{"compound": "YF₃ (yttrium(III) fluoride)", "space_group": "P6₃/m", "system": "point defect Hᵢ, at the defect's most favorable μ limit", "method": "r2SCAN with HSE06 band edges", "formation energy with Fermi level at valence band top (charge +1) [eV]": -3.39, "formation energy with Fermi level at valence band top (charge 0) [eV]": 3.20, "formation energy with Fermi level at valence band top (charge -1) [eV]": 10.54}
{"compound": "AcN2", "space_group": "C2/c", "method": "r²SCAN", "elastic constant (C44) [GPa]": 68.0, "elastic constant (C55) [GPa]": 56.6, "elastic constant (C66) [GPa]": 36.6, "elastic constant (C15) [GPa]": -30.4, "elastic constant (C25) [GPa]": 21.1, "elastic constant (C35) [GPa]": -6.4}
{"compound": "Ti₂NbCo₉", "space_group": "R3̄m", "method": "r2SCAN + spin-orbit coupling", "magnetic anisotropy constant [MJ/m³]": 0.68, "magnetic anisotropy energy [meV per magnetic atom]": 0.070, "magnetic anisotropy field [T]": 2.0, "magnetic hardness parameter": 1.06, "bound on the energy product [kJ/m³]": 151, "spin magnetisation [T]": 0.87}
{"compound": "βII-lithium iron orthosilicate", "method": "r2SCAN+U", "electron mass (along c) [m_e]": 0.62, "electron mass (along b) [m_e]": 0.65, "electron mass (along a) [m_e]": 0.93}
{"compound": "BaLaAgSeS₂", "space_group": "Cmcm", "system": "conduction electrons", "method": "r2SCAN + spin-orbit coupling", "Seebeck coefficient at 900 K (doping 1e+18 per cm³) [μV/K]": -634, "Seebeck coefficient at 900 K (doping 1e+19 per cm³) [μV/K]": -436, "Seebeck coefficient at 900 K (doping 1e+20 per cm³) [μV/K]": -242, "Seebeck coefficient at 900 K (doping 1e+21 per cm³) [μV/K]": -79}
{"compound": "SnIn₂Se₂Te₂", "space_group": "I4̄m2", "method": "WC", "remark": "doubtful: it includes the strain energy of another functional's geometry", "formation energy [eV per atom]": -0.25}
{"compound": "SrIr₄Ga₆", "space_group": "P6̄m2", "method": "r²SCAN", "interband ε2 (3 eV)": 12, "interband ε2 (5 eV)": 7.6}
{"compound": "CsK₂CrCl₈", "space_group": "P2/m", "method": "HSE06", "sizes of the largest moments within atomic spheres (Cr) [μB]": 2.52}
{"compound": "Fm-3m Mg2Sn(111) on F-43m InP(110)", "method": "r2SCAN+rVV10 with HSE06 band edges", "valence offset (film less substrate) [eV]": 1.15, "conduction offset (film less substrate) [eV]": -0.192}
{"compound": "Ta₁₀TeSe₃", "space_group": "P4mm", "method": "r2SCAN+rVV10", "wavelength (dip in reflectance) [nm]": 420, "reflectance (dip in reflectance) [%]": 41}
{"compound": "C₁₅H₁₀Cl₂N₂O₂", "space_group": "P1̄", "method": "r2SCAN+rVV10 shifted to the HSE06 gap", "refractive index at 589 nm (at 14° from b)": 1.62, "refractive index at 589 nm (nearly perpendicular to the ab plane)": 2.05, "refractive index at 589 nm (at 28° from a)": 2.60}
{"compound": "HfSnO₄", "space_group": "Cmmm", "system": "point defect Oᵢ", "method": "HSE06", "remark": "further charges may be stable", "transition level above valence band (0/-2) [eV]": 2.77, "transition level below conduction band (0/-2) [eV]": 1.34}
{"compound": "BaAgSeF", "space_group": "P4/nmm", "system": "interstitial H", "method": "r2SCAN with HSE06 band edges", "transition level above valence band (+1/-1) [eV]": 1.42, "transition level below conduction band (+1/-1) [eV]": 0.84}
{"compound": "Ba6Bi3P", "space_group": "P21/c", "method": "r2SCAN+rVV10", "elastic constant (C46) [GPa]": -0.7}
{"compound": "Y₂Te₃ (diyttrium tritelluride)", "space_group": "R3̄", "method": "r2SCAN+rVV10", "electron mass (in the ab plane) [m_e]": 0.64, "electron mass (along c) [m_e]": 2.8}
{"compound": "BaAl4Sb2O12", "space_group": "I4/m", "method": "r²SCAN", "electron Frohlich coupling": 2.21, "electron polaron binding [meV]": 148, "electron polaron mass [m_e]": 0.71, "hole Frohlich coupling": 4.90, "hole polaron binding [meV]": 343, "hole polaron mass [m_e]": 8.5}
{"compound": "rock-salt manganese mononitride", "system": "at T = 600 K", "method": "r²SCAN", "median free path (heat carriers) [nm]": 14, "median speed (heat carriers) [km/s]": 3.9, "median lifetime (heat carriers) [ps]": 3.4}
{"compound": "Y₃NiIn₂Ga₃", "space_group": "P31m", "system": "point defect Cd_Ga, 1/9 substitution", "method": "vdW-DF3-opt1", "remark": "doubtful: it includes the strain energy of another functional's geometry", "substitution energy [eV]": 0.38}
{"compound": "C₂₀H₁₅ClN₂O", "space_group": "P1̄", "method": "r2SCAN+rVV10", "formation energy [eV per atom]": -0.10}
{"compound": "c-trizirconium tetranitride", "space_group": "I4̄3d", "method": "AFQMC on cohesion (against r2SCAN)", "correction by AFQMC to the cohesive energy [eV per atom]": 0.24}
{"compound": "amorphous Si86Al8Ti6 oxynitride with 29% N", "method": "a learned potential", "density [g/cm³]": 2.592, "number density [atoms/nm³]": 76.156, "mean coordination of the cations": 4.043}
{"compound": "CdZn₇S₇Se", "space_group": "P3m1", "method": "Stillinger-Weber (force field)", "elastic constant C44 [GPa]": 24.15, "Poisson's ratio (Hill average)": 0.347, "longitudinal speed of sound in a polycrystal [km/s]": 5.185, "transverse speed of sound in a polycrystal [km/s]": 2.508, "elastic Debye temperature [K]": 305.6}
{"compound": "Hf₂VFe₃", "space_group": "R3̄m", "method": "r²SCAN", "bulk modulus [GPa]": 134}
{"compound": "K₃Cu₂RhCl₉", "space_group": "P3̄m1", "method": "r²SCAN", "nearest neighbours (Cu–Cl) [Å]": 2.36, "nearest neighbours (Rh–Cl) [Å]": 2.38, "nearest neighbours (K–Cl) [Å]": 3.42}